Calculated properties

PbCdAg2S2Se2 (No. 42) / MACE-MPA-0 (machine-learned potential) / cell volume V (Z = 4): 888.0 Å³ / volume per atom: 27.75 Å³
MoIrCu4 (F-43m) / HSE06 / unit cell volume (24 atoms): 297.1 Å³
La5Ru19Sb12 (lanthanum ruthenium antimonide) (No. 189) / r2SCAN / conventional cell volume: 699.5 Å³ / number of atoms in the cell: 36
KB2SbO6 (No. 148) / SevenNet-l3i5 (machine-learned potential) / unit cell volume (hexagonal axes): 391.0 Å³ / number of formula units Z: 3 / volume per atom: 13.03 Å³
PbCd3S3Se (No. 156) / PBEsol / unit-cell volume (8 atoms): 221.0 Å³ / volume per atom: 27.63 Å³
CaCo2As2 (I4/mmm) / r2SCAN / cell volume V: 162.4 Å³ / number of formula units Z: 2
ScGeSe (No. 129) / r²SCAN+rVV10 / volume of the conventional unit cell: 116.4 Å³ / number of atoms in the cell: 6 / volume per atom: 19.40 Å³
TaLi2SbO6 (No. 148) / PET-OMat-S (machine-learned potential) / unit cell volume (hexagonal axes): 323.9 Å³ / number of atoms in the cell: 30
ordered Rb0.5Na0.5AgSe (No. 12) / HSE06 / cell volume V (12 atoms): 433.0 Å³
Zr4Pt2NiPd intermetallic (No. 1) / r2SCAN / unit cell volume: 148.1 Å³ / number of formula units Z: 1
C10H14O4Pd (No. 2) / r²SCAN+rVV10 / conventional cell volume (Z = 1): 255.7 Å³
LaTiTaO6 (P312) / PET-OMat-S (machine-learned potential) / cell volume: 124.0 Å³ / number of atoms in the cell: 9
Ni3Sn-type Al3La (No. 194) / r2SCAN / unit-cell volume (8 atoms): 179.0 Å³
BiPb8Pd9CoZr9 (No. 157) / r2SCAN / unit-cell volume (28 atoms): 607.3 Å³
LiC2N3 (No. 63) / rVV10 / unit cell volume: 268.7 Å³ / number of formula units Z: 4
PbZn3Te4 (lead zinc telluride) (No. 160) / HSE06 / unit-cell volume (hexagonal axes): 787.7 Å³ / number of atoms in the cell: 24
AgSbSe2 (No. 166) / PET-OMat-S (machine-learned potential) / conventional cell volume (hexagonal axes): 290.1 Å³ / number of atoms in the cell: 12
SrPd4Bi12 intermetallic (No. 204) / r²SCAN+rVV10 / unit cell volume: 970.4 Å³ / number of formula units Z: 2 / volume per atom: 28.54 Å³
Ru15ZnC64O64 (No. 12) / r²SCAN+rVV10 / cell volume: 4372 Å³ / number of formula units Z: 2
YRhH6 (yttrium rhodium hydride) (No. 166) / SevenNet-0 (machine-learned potential) / volume of the conventional unit cell (hexagonal axes, 24 atoms): 212.5 Å³
BaPtCd intermetallic (No. 62) / PBE / volume of the unit cell: 325.7 Å³ / number of formula units Z: 4 / volume per atom: 27.14 Å³
TiCrCN (No. 8) / PET-OMat-S (machine-learned potential) / volume of the conventional unit cell: 75.35 Å³ / number of formula units Z: 2
YTiBr6 (yttrium titanium bromide) (No. 225) / LDA / volume of the unit cell (32 atoms): 1132 Å³
FrLuSe2 (francium lutetium selenide) (No. 194) / PET-MAD-S 1.6 (machine-learned potential) / cell volume: 260.4 Å³ / number of atoms in the cell: 8 / volume per atom: 32.55 Å³